First-principles data

We ran r²SCAN on Pt2AgB2 [I4/mmm] and found that its volume of the conventional unit cell is 127.5 Å³ and its number of atoms in the cell is 10.